DFT results

| compound | symmetry | theory | remark | total magnetic moment [μB per formula unit] |
|---|---|---|---|---|
| Ag1 Br2 Se6 | P-1 | r2SCAN+rVV10 | - | 0.00 |
| Ar2SrMoF6 | Fm-3m | r2SCAN+U | the magnetic order is undecided | 0.00 |
| Al1 K1 S2 | I-4m2 | DFT-PBE | - | 0.00 |
| Ba7 Mg2 Nb6 O24 | R-3m | DFT-HSE06 | - | 0.00 |
| diiron silicide (Fe2Si) | P-62m | PBEsol+SOC | - | 3.86 |
| Mn2CoNi4 | Imm2 | DFT-HSE06 | another spin order may be lower | 12.33 |
| Ir1 Ni6 V1 | Amm2 | DFT-r2SCAN | - | 3.02 |
| Ba2LuRuO6 | Fm-3m | optPBE-vdW | other calculations of this phase find no net moment | 3.0 |
| Li4Cu(C6H4O3N)4(OH)·3H2O | P1 | r2SCAN+D4 | - | 0.00 |
| C6 Mo1 Sb2 Ti8 | Pc | DFT-r2SCAN | - | 0.00 |
| Cl6 Cu1 Ni1 Tl2 | P4/mmm | r2SCAN+U | - | 0.00 |
| Co2 Ga2 S5 | C2 | DFT-r2SCAN | - | 0.00 |
| Mg3PdAl5 | P-62m | DFT-r2SCAN | - | 0.00 |
| LiPb2F5 | C2/m | DFT-r2SCAN | - | 0.00 |
| B4 Ba1 Ru4 | P42/n | DFT-PBE | - | 0.00 |
| tetragonal perovskite strontium tantalum oxynitride | - | DFT-HSE06 | - | 0.00 |
| Si1 Tc1 Zr1 | P-62m | DFT-r2SCAN | - | 0.00 |
| α-lanthanum metaborate | - | DFT-HSE06 | - | 0.00 |
| MgGa2 | P63/mmc | DFT-PBE | - | 0.00 |
| Nb1 Se4 W1 | Pmmn | rev-vdW-DF2 | - | 0.00 |
| Ca4TiN4 | P-1 | HSEsol | - | 0.00 |
| Bi1 Fe2 O6 Ti1 | R3 | WC | - | 0.13 |
| Be1 P16 Sr16 Zn7 | P1 | HSEsol | - | 0.00 |
| Ba1 Mo1 Se3 | P63/mmc | AM05 | another spin order may be lower | 1.31 |